DFT results

Within SCAN, CdAgF3 (No. 221) is found to have a unit-cell volume of 80.85 Å³ and a number of formula units Z of 1. Within rev-vdW-DF2, Ge2BiSb3Se8 (No. 8) is found to have a volume of the unit cell of 712.0 Å³ and a number of formula units Z of 2. Within r²SCAN, GaNa3I4 (No. 139) is found to have a conventional cell volume (16 atoms) of 546.9 Å³ and a volume per atom of 34.18 Å³. AlNiLiSi (No. 216) was studied in r²SCAN, where its unit cell volume equals 187.0 Å³ and its number of atoms in the cell equals 16. Within r²SCAN, ScFeO3 (No. 155) is found to have a cell volume (hexagonal axes, Z = 6) of 326.0 Å³. MoWTaP3 (No. 146) was studied in LAK, where its unit cell volume (hexagonal axes) equals 272.9 Å³ and its number of formula units Z equals 3. Pb2Se2VO8Cl (P21) was studied in GGA-PBEsol, where its volume of the conventional unit cell (28 atoms) equals 433.8 Å³ and its volume per atom equals 15.49 Å³. Within HSE, Li5AsS4Br2 (No. 38) is found to have a cell volume (Z = 2) of 491.5 Å³. Zn3BeTe4 (No. 121) was studied in vdW-DF3-opt1, where its unit cell volume equals 419.9 Å³ and its number of atoms in the cell equals 16. Within LDA, AlGaAsP (No. 24) is found to have a unit-cell volume of 338.8 Å³, a number of atoms in the cell of 16 and a volume per atom of 21.17 Å³. ScNi2YO6 (No. 146) was studied in HSE, where its unit cell volume (hexagonal axes, 30 atoms) equals 316.2 Å³. NpCsO4 (No. 14) was studied in GGA-PBE, where its volume of the conventional unit cell (12 atoms) equals 237.7 Å³.